## monoclinic Cu2Al2Se3S in C2, Mg_Al center, at the allowed chemical potentials that minimize its formation energy
r²SCAN with HSE06 band edges results
formation energy with Fermi level at valence band top (charge 0): 1.04 eV
formation energy with Fermi level at valence band top (charge -1): 1.17 eV

## MgRhAu in Cm
r²SCAN results
states at Fermi level with spin-orbit coupling: 0.55 per eV per atom

## tetragonal Ag2HgF8 in P4/mcc
r²SCAN results
electron mass (in the ab plane): 3.9 m_e
electron mass (along c): 1.2 m_e

## Rb2KCdF5 in Immm
r²SCAN shifted to the HSE06 gap results
refractive index at long wavelengths: 1.44
electronic permittivity: 2.07
refractive index at 589 nm: 1.45
birefringence at long wavelengths: 0.009
birefringence at 589 nm: 0.010
Abbe number: 81

## Cu(111) deposited on rock salt-type LiF(001)
r²SCAN+rVV10 results
spacing: 2.91 Å

## Bi3O4F in C2/c
r²SCAN results
field gradient Vzz (F): 3.54 ×10²¹ V/m²
field gradient's asymmetry (F): 0.62

## cubic SrCd3O4 in Pm-3m, constrained to the Cd3HgO4 lattice
r²SCAN results
calculated band gap: 0.36 eV

## triclinic Bi4MnFe3O12 in P1
r²SCAN+U shifted to the HSE06 gap results
refractive index at 589 nm (at 51° from a): 2.47
refractive index at 589 nm (at 17° from b): 2.57
refractive index at 589 nm (at 5° from c): 2.59

## monoclinic In2AlCrSe6 in C2/c
r²SCAN results
field gradient Vzz (In): 7.65 ×10²¹ V/m²
field gradient's asymmetry (In): 0.85
quadrupole coupling size (In): 143 MHz
highest NQR line (In): 22.4 MHz
field gradient Vzz (Al): -1.28 ×10²¹ V/m²
field gradient's asymmetry (Al): 0.04

## triclinic LaFe4Al8 in P1
r²SCAN results
formation energy: -0.31 eV/atom

## rhombohedral Y8Bi3AsTe4 in R-3m
r²SCAN+rVV10 results
colour CIELAB (L*): 62
colour CIELAB (a*): -3
colour CIELAB (b*): -3
colour CIELAB (C*): 4

## monoclinic TiSn3Te8 in P2/m
rVV10 results
bulk modulus: 37 GPa